Simulation summary

Pb5C2Ge3 [I-4m2, No. 119] | PBE | volume of the unit cell 561.4 Å³ | number of atoms in the cell 20
tin disulfide [Fd-3m, No. 227] | PET-MAD-S 1.6 (machine-learned potential) | volume of the unit cell 1132 Å³ | number of atoms in the cell 48 | volume per atom 23.59 Å³
RbScO2 [R-3m, No. 166] | PET-OMat-S (machine-learned potential) | volume of the unit cell (hexagonal axes, Z = 3) 181.0 Å³
BaCu2O2 [I41/amd, No. 141] | r2SCAN+D4 | volume of the unit cell 325.7 Å³ | number of formula units Z 4